Computed values

Compound & Space group & Method & max. atomic moment [μ_B] & Saturation magnetization [T] & Energetic preference for ferromagnetism over the lowest-lying alternative ordering [meV per magnetic atom] \\
\hline
Fe2O2(SO4) & I4/mcm & r2SCAN+U & 3.77 & 0.00 & -228 \\